r2SCAN run on MoPt2 (Fd-3m, cubic) (remark: doubtful) finished: density of states within about 0.2 eV of the Fermi level = 0.428 states/eV per atom